Task: estimate the DFT (PBEsol) result for ZrAuGa (Pnma).
Answer: volume of the conventional unit cell (12 atoms) 211.4 Å³